We ran PBEsol on antifluorite diberyllium boride and found that its conventional cell volume is 94.44 Å³ and its number of formula units Z is 4. When lanthanum lutetium copper oxide (LaLuCu₂O₄) [P3̄m1] is calculated with GAM, the volume of the conventional unit cell (8 atoms) is 137.6 Å³. When zinc-blende mercury telluride is calculated with PBEsol, the volume of the unit cell (8 atoms) is 276.9 Å³. We ran r2SCAN on lithium tungsten chloride (LiWCl₆) [R3] and found that its cell volume (hexagonal axes) is 597.6 Å³ and its number of formula units Z is 3. When TiZrO4 [Cmmm] is calculated with PET-OMat-S (machine-learned potential), the unit cell volume is 142.5 Å³ and the number of formula units Z is 2. When PbSb₂Te₄ [R3̄m] is calculated with rev-vdW-DF2, the volume of the conventional unit cell (hexagonal axes) is 697.5 Å³, the number of formula units Z is 3 and the volume per atom is 33.22 Å³. We ran PET-OMat-S (machine-learned potential) on intermetallic HfTiMn₄ [F4̄3m] and found that its unit cell volume is 320.0 Å³ and its number of formula units Z is 4. We ran HSE12 on In5Ga3N8 [C2/m] and found that its volume of the conventional unit cell (32 atoms) is 358.9 Å³. When intermetallic CrMoIr₂ [P2/m] is calculated with PBEsol, the unit cell volume (Z = 2) is 109.3 Å³ and the volume per atom is 13.66 Å³. We ran r2SCAN+D3 on berndtite (tin disulfide) [P3̄m1] and found that its cell volume V (3 atoms) is 69.03 Å³. When lanthanum nickel oxide (LaNiO₃) [Imma] is calculated with r2SCAN, the volume of the conventional unit cell (Z = 4) is 222.3 Å³ and the volume per atom is 11.11 Å³. We ran r2SCAN on iron palladium boride (Fe₂PdB₂) [P4/mbm] (remark: doubtful) and found that its unit cell volume is 97.25 Å³ and its number of atoms in the cell is 10. When SbSc₅Te₄ [I4/m] is calculated with r2SCAN+rVV10, the cell volume V is 505.0 Å³ and the number of atoms in the cell is 20. We ran PBEsol+U on Ba₂O₆SeZn [Fm3̄m] and found that its unit cell volume (Z = 4) is 503.8 Å³ and its volume per atom is 12.60 Å³. When rubidium calcium indium chloride (RbCaInCl₆) [P3̄1c] is calculated with r2SCAN+rVV10, the volume of the unit cell (Z = 2) is 566.3 Å³ and the volume per atom is 31.46 Å³. We ran HSE06 on intermetallic RhCu₇ [Fm3̄m] and found that its volume of the conventional unit cell is 391.4 Å³ and its number of formula units Z is 4. We ran PBEsol on Bi₅S₄Si [I4/m] and found that its volume of the conventional unit cell is 502.5 Å³ and its number of atoms in the cell is 20. When ZrSnSe4 [P21/m] is calculated with PET-OMAD-S+D3(BJ) (machine-learned potential), the unit cell volume is 280.8 Å³ and the number of formula units Z is 2. We ran r2SCAN on Ba2YTcO6 [Fm-3m] and found that its cell volume V (Z = 4) is 586.4 Å³. When MAX-phase CGaTa₂ is calculated with r2SCAN+SOC, the cell volume V (Z = 2) is 113.2 Å³ and the volume per atom is 14.15 Å³. We ran r2SCAN on intermetallic LaMgCu₂ [R3̄m] and found that its volume of the unit cell (hexagonal axes, 36 atoms) is 752.0 Å³. When B2 plutonium monotelluride is calculated with BLYP, the volume of the conventional unit cell (Z = 1) is 61.11 Å³ and the volume per atom is 30.55 Å³. When Dy2Mg3Ge3 [P63/mmc] is calculated with r2SCAN, the conventional cell volume (Z = 2) is 358.9 Å³. We ran r2SCAN on intermetallic MnIrCoPb [F4̄3m] and found that its unit cell volume is 248.0 Å³ and its number of atoms in the cell is 16.